Computed values

We ran r²SCAN+rVV10 shifted to the HSE06 gap on Bi3Ba10Sb3 (P-62m) and found that its α at 589 nm (direct transitions only) is 37 per μm.

We ran DFT-r2SCAN on Au3CaBa5 (P2/m) and found that its ρλ along the worst axis is 58.2 ×10⁻¹⁶ Ω m².

We ran r²SCAN0 on Sn2Mg3S2Te3 (R3m) and found that its calculated smallest valence-to-conduction band gap at the same k-point is 1.782 eV.

When ZnNi6Cr (P4/mmm) is calculated with DFT-r2SCAN, the ⟨V_Bader⟩(Cr) is 9.6 Å3, the ⟨V_Bader⟩(Ni) is 11.2 Å3 and the ⟨V_Bader⟩(Zn) is 10.5 Å3.

When NaAgIn2Se4 (R-3m) is calculated with r²SCAN+rVV10, the magnetic moment per atom is 0.00 μB/atom.

We ran DFT-r2SCAN on Ni2CoSe (P4/nmm) and found that its formation energy from the elements is -0.13 eV per atom.

When Ni2Ca3Ba (C2/m) is calculated with r²SCAN+rVV10, the partial DOS of Ba 5d states at E_F per eV and Ba atom is 0.75, the partial DOS of Ca 3d states at E_F per eV and Ca atom is 0.38 and the partial DOS of Ni 3d states at E_F per eV and Ni atom is 0.50.

When Fe11VSi4 (R-3m) is calculated with DFT-r2SCAN, the largest local spin moment inside an integration sphere is 2.70 Bohr magnetons.

When Pd3IrY2Ge4 (P-4m2) is calculated with DFT-r2SCAN, the plasma energy is 4.61 eV, the √⟨v_F²⟩ is 5.50 ×10⁵ m/s, the ρ_0 × λ is 13.4 ×10⁻¹⁶ Ω m², the plasma frequency along the direction where it is lowest is 4.18 eV, the ω_p,max is 4.81 eV and the ρλ product along the best axis is 12.1 ×10⁻¹⁶ Ω m².

When AlPd3 (P6_3/mmc) is calculated with SevenNet-0 (machine-learned potential), the elastic stiffness c11 is 190.5 GPa, the elastic stiffness c12 is 143.0 GPa, the elastic stiffness c13 is 133.9 GPa, the elastic stiffness c33 is 206.1 GPa and the elastic stiffness c44 is -8.01 GPa.

When CuLaBaSe3 (Cmcm) is calculated with r²SCAN+rVV10, the calculated band-gap energy is 1.40 eV.

When Rh2RuY3 (P4/mmm) is calculated with DFT-r2SCAN, the free-carrier plasma energy without interband screening is 5.02 eV, the lowest principal unscreened plasma frequency is 4.94 eV, the lowest plasmon excitation energy is 11.40 eV, the localized surface plasmon resonance quality factor −ε_1/ε_2 at 633 nm is 0.30, the opaque-surface solar absorptance α_sol is 41 % and the visible light transmission (VLT) through a 10 nm film is 40 %.

We ran DFT (LDA) on PtNbSi (P6_3mc) and found that its density of states within about 0.2 eV of the Fermi energy is 0.660 states/eV per atom.

When AuBS2 (I-42d) is calculated with DFT-HSE06, the calculated band-gap energy is 2.50 eV.

When a Rb2TeSe4(310) slab (C2/m) is calculated with r²SCAN+rVV10, the surface energy is 0.34 J/m2.

When Fd-3m ZnAl2O4(111) on Pnna BiNbO4(010) is calculated with r²SCAN+rVV10, the shortest distance across the interface is 1.69 angstrom.

When C10H12N4O2SZn (P-1) is calculated with r²SCAN+rVV10, the energy above the convex hull is 199 meV atom⁻¹, the cohesive energy per atom is 4.72 eV per atom and the density is 1.84 g/cm^3.

We ran DFT-r2SCAN on Sc2Y7La (Immm) and found that its largest local spin moment inside an integration sphere is 0.36 Bohr magnetons.

When an Al-on-Be antisite in Al2BeSiN4 (I-42m) is calculated with DFT-HSE06, the charge-state transition level (+/0) referenced to the VBM is 4.62 eV and the donor ionization energy (+/0) is 0.07 eV.

We ran DD-RSH-CAM on a Si-on-Mg antisite in Mg2SiO4 (Cmc2_1) (Wyckoff position 4a (0, 0.36, 0.17)) (remark: further charges may be stable) and found that its charge-state transition level (2+/0) referenced to the VBM is 6.55 eV and its charge-state transition level (2+/0) under the CBM is 2.16 eV.

We ran r²SCAN+rVV10 on MnK6S4 (P6_3mc) and found that its 1D u_rms(K) at 298 K is 0.150 angstrom, its 1D u_rms(Mn) at 298 K is 0.114 angstrom and its 1D u_rms(S) at 298 K is 0.127 angstrom.

When Fe2Ca11N10 (Cm) is calculated with DFT-r2SCAN, the hole mass along the a-axis is 1.7 m0 and the hole mass along the b-axis is 2.0 m0.

When Ag(001) on MgF2(110) (rutile structure) is calculated with r²SCAN+rVV10 with HSE06 band edges, the Schottky barrier to the conduction band is 2.63 eV.

When a C atom occupying a N lattice site in Ge2ON2 (Cmc2_1) is calculated with r²SCAN with HSE06 band edges (remark: further charges may be stable), the acceptor ionization energy (0/−) is 2.53 eV and the charge-state transition level (0/−) under the CBM is 1.90 eV.

When HfPdSb (P-62m) is calculated with PET-OMat-S (machine-learned potential), the B_0 is 129 GPa.

We ran DFT-r2SCAN on PbLuAuS3 (Cmcm) and found that its formation energy from the elements is -1.20 eV per atom.

When Zr3Al (P63/mmc) is calculated with DFT-HSE06, the frequency of the lowest Γ-point optical mode (negative values denote imaginary frequencies) is 110.6 cm^-1.

We ran r²SCAN, against HSE06's band edges on interstitial Ni in Hf2GeSiO8 (I-4) and found that its position of the defect's donor level below E_CBM is 2.13 eV and its deepest defect transition level, from the nearer of the VBM and CBM is 2.82 eV.

When In2KRbBr4 (P2/m) is calculated with r²SCAN+rVV10, the formation energy from the elements is -1.31 eV per atom.

We ran r²SCAN+U on kotoite-type Ni3B2O6 and found that its average vibrational frequency of the nickel atoms is 222 cm^-1, its average vibrational frequency of the boron atoms is 880 cm^-1 and its average vibrational frequency of the oxygen atoms is 525 cm^-1.

We ran r²SCAN+U on Mn2CrTi3P6O24 (R3) and found that its B_0 is 138 GPa.

When Sc3O2F5 (Pnma) is calculated with r²SCAN with spin–orbit coupling, the energy separation of the spin-split valence bands is 0.00 meV, the valence-band spin-splitting coefficient α is 0.00 eV Å, the conduction-electron spin splitting is 0.00 meV and the coefficient α of the linear-in-k spin splitting in the conduction band is 0.00 eV Å.